Q: What does r²SCAN give for cubic CrGa4 in Im-3m?
A: The strongest Raman line efficiency is 0 ×10⁻⁹ per cm per sr and the total Raman efficiency is 0 ×10⁻⁹ per cm per sr.

Q: What does r²SCAN give for cubic TaW7 in Im-3m?
A: The strongest Raman line efficiency is 0 ×10⁻⁹ per cm per sr and the total Raman efficiency is 0 ×10⁻⁹ per cm per sr.